LiGa2Ge (P4/mmm) by DFT (PBEsol) -> density 5.551 g/cc, nearest-neighbor distance averaged over all atoms 2.828 Å, a-axis lattice constant 3.999 Å, unit cell dimension c 4.098 Å, mean distance between the lithium site and the 12 closest atoms 2.851 Å
Ti3Rh4Cu (R-3m) by r2SCAN meta-GGA (remark: elastically unstable) -> density 9.08 g/cc
Mn3Si (Pm-3m, cubic) by r2SCAN meta-GGA -> density 6.686 g/cc, nearest-neighbor distance averaged over all atoms 2.568 Å, a-axis lattice constant 3.632 Å, mean distance between the silicon site and the 12 closest atoms 2.568 Å [expt.: Mn3Si (low temperature form, Fm-3m): density = 6.71 g/cm³ (pycnometry)]
Ba4TiP4 (P-43n) by r²SCAN+rVV10 -> density 4.19 g/cc, signed distance to the hull of all other phases (positive above) -26 meV/atom, cohesive energy of the solid 4.43 eV/atom
TlSrBr3 (Cmcm) by rev-vdW-DF2 -> density 5.03 g/cc, signed distance to the hull of all other phases (positive above) 24 meV/atom
amorphous (SiO2)0.61(SrO)0.39 by r²SCAN+rVV10 (remark: a learned potential made the glass) -> density 3.36 g/cc
IrO2 (P42/mnm) by r²SCAN+rVV10 -> density 11.78 g/cc, signed distance to the hull of all other phases (positive above) -245 meV/atom, cohesive energy of the solid 5.42 eV/atom, Fermi-level density of states 0.46 per eV per atom [expt.: density = 11.7 g/cm³, cohesive energy = 4.6736 eV per atom (tetragonal, 0 K)]
Sn2HfS4Se2 (C2/m) by r²SCAN+D3(BJ) -> density 5.349 g/cc, nearest-neighbor distance averaged over all atoms 2.593 Å, a-axis lattice constant 13.90 Å, b 3.696 Å, unit cell dimension c 8.824 Å, conventional unit-cell parameter β 106.0 deg
amorphous Al41B37Mg22 oxide by r²SCAN+rVV10 (remark: a learned potential made the glass) -> density 2.707 g/cc, E 108.356 GPa, ⟨CN_cation⟩ 4.106, mean bond length ⟨d⟩ 1.747 Å, per-atom formation energy -2.919 eV/atom
Sr4CaHg (P4/mmm, tetragonal) by r2SCAN meta-GGA -> density 3.603 g/cc, nearest-neighbor distance averaged over all atoms 3.755 Å, a-axis lattice constant 4.067 Å, unit cell dimension c 16.47 Å, mean distance between the mercury site and the 8 closest atoms 3.443 Å
melt-quenched amorphous 94.7SiO2-5.3La2O3 (mol%) by r²SCAN+rVV10 (remark: a learned potential made the glass; the cells have voids) -> density 2.69 g/cc
NaTaN2 (P-62m, hexagonal) by r2SCAN meta-GGA -> density 5.16 g/cc, signed distance to the hull of all other phases (positive above) 106 meV/atom, cohesive energy of the solid 5.66 eV/atom
Cu2InSeS2 (Cc) by r2SCAN meta-GGA -> density 5.11 g/cc, signed distance to the hull of all other phases (positive above) 3 meV/atom, cohesive energy of the solid 3.61 eV/atom, Fermi-level density of states 0.51 per eV per atom
Y3Se2S (Immm) by r2SCAN meta-GGA -> density 5.50 g/cc, signed distance to the hull of all other phases (positive above) 14 meV/atom, cohesive energy of the solid 5.49 eV/atom, Fermi-level density of states 0.45 per eV per atom
Fe2PdSn (P3m1, trigonal) by r2SCAN meta-GGA -> density 8.91 g/cc, signed distance to the hull of all other phases (positive above) 90 meV/atom, cohesive energy of the solid 4.33 eV/atom, Fermi-level density of states 0.57 per eV per atom
amorphous (Ta2O5)0.77(La2O3)0.23 by r²SCAN+rVV10 (remark: a learned potential made the glass) -> density 7.41 g/cc
antiperovskite Nd3SnN (Pm-3m) by r2SCAN meta-GGA -> density 7.50 g/cc, signed distance to the hull of all other phases (positive above) -22 meV/atom, Fermi-level density of states 0.58 per eV per atom
amorphous Ni52Hf35Al13 by r2SCAN meta-GGA (remark: a learned potential made the glass) -> density 10.848 g/cc, per-atom formation energy -0.423 eV/atom
BiMg2InTe2 (P3m1, trigonal) by r²SCAN+rVV10 -> density 4.96 g/cc, cohesive energy of the solid 2.96 eV/atom
VAs (I41md, tetragonal) by r²SCAN+rVV10 -> density 6.97 g/cc, signed distance to the hull of all other phases (positive above) 108 meV/atom, cohesive energy of the solid 4.56 eV/atom, Fermi-level density of states 0.18 per eV per atom [expt.: VAs (Pnma): density = 6.28 g/cm³]
amorphous (SnO2)0.698(ZrO2)0.208(Ga2O3)0.042(WO3)0.052 by r²SCAN+rVV10 (remark: a learned potential made the glass) -> density 6.245 g/cc, E 120.197 GPa, ⟨CN_cation⟩ 5.915, mean bond length ⟨d⟩ 2.066 Å, per-atom formation energy -2.156 eV/atom
amorphous (TiO2)0.49(GeO2)0.39(SiO2)0.12 by r²SCAN+rVV10 (remark: a learned potential made the glass) -> density 3.526 g/cc, E 66.013 GPa, ⟨CN_cation⟩ 4.520, mean bond length ⟨d⟩ 1.801 Å, per-atom formation energy -2.607 eV/atom
ordered Ge0.75Si0.25H (P3m1, trigonal) by r²SCAN+rVV10 -> density 3.08 g/cc, signed distance to the hull of all other phases (positive above) 98 meV/atom, cohesive energy of the solid 3.20 eV/atom
Pd3AuZn3In (R3m, rhombohedral) by r2SCAN meta-GGA -> density 11.26 g/cc, signed distance to the hull of all other phases (positive above) 42 meV/atom, cohesive energy of the solid 3.29 eV/atom, Fermi-level density of states 0.31 per eV per atom